DFT results

AgCu8Sc3 [P3m1] by DFT (r2SCAN) -> modulus of rigidity (G) 47.0 GPa, elastic modulus 125 GPa, ν 0.33, density 7.26 g/cc, bulk modulus of elasticity 123 GPa, A^U 0.07
V2FeCuO7 [C2] by r²SCAN with spin–orbit coupling -> Cu orbital magnetic moment (spin quantization axis along b) 0.013 μB
Mo2Ti3Nb4 [P-3m1] by hybrid DFT (HSE06) -> DOS within ~0.2 eV of EF 1.057 states/eV per atom
Mo2YLaN6 [Pm], -1.2% uniaxial strain along [001] by DFT-PBEsol (remark: doubtful) -> average high-frequency dielectric constant 8.104, orientationally averaged refractive index in the long-wavelength limit 2.847
Nb4CoSi [P4/mcc] by DFT (r2SCAN) -> electric field gradient (EFG) Vzz at niobium nuclei 4.90 ×10²¹ V/m², niobium electric field gradient (EFG) asymmetry parameter 0.23, magnitude of the Nb quadrupole coupling constant 37.9 MHz, maximum niobium nuclear quadrupole resonance (NQR) frequency 6.29 MHz, electric field gradient (EFG) Vzz at cobalt nuclei 2.06 ×10²¹ V/m², cobalt electric field gradient (EFG) asymmetry parameter 0.00
ordered In0.5Al0.5N [I-42d], electrons as charge carriers by HSE06 with spin–orbit coupling -> absolute Seebeck coefficient S(T = 300 K) at doping level N = 1e+18 cm⁻³ -301 μV K⁻¹, absolute Seebeck coefficient S(T = 300 K) at doping level N = 1e+19 cm⁻³ -126 μV K⁻¹, absolute Seebeck coefficient S(T = 300 K) at doping level N = 1e+20 cm⁻³ -34 μV K⁻¹
Ga4AuPtY2 [Amm2] by DFT (r2SCAN) -> modulus of rigidity (G) 63.7 GPa, elastic modulus 161 GPa, ν 0.26, density 9.48 g/cc, bulk modulus of elasticity 111 GPa, A^U 0.38
Sc6Ta2C7 [P4332] by DFT (r2SCAN) -> net magnetic moment μ 0.00 μB/atom